First-principles data

Formula, Space group, Method, Remark, Conduction-band effective mass [m₀]
SnZn4Se5, I-4m2, DFT-r2SCAN, doubtful, 0.51
monoclinic MgNbVO₆, Cm, mBJ, doubtful, 2.44
PbYCuSe3, Cmcm, DFT-r2SCAN, -, 0.59
monoclinic Ba₃CoMn₂O₉, C2/m, r²SCAN+U, -, 12.00
tetragonal MgGa₂GeN₄, I-42m, DFT-r2SCAN, -, 0.21
monoclinic Ca₂PdCl₈, C2/m, r²SCAN+rVV10, -, 1.30
monoclinic Tl₂CaNb₂O₇, C2/m, r²SCAN+rVV10, -, 0.61
monoclinic Ag₄Au₂TaNbSe₇S, Pm, mTASK, doubtful, 1.83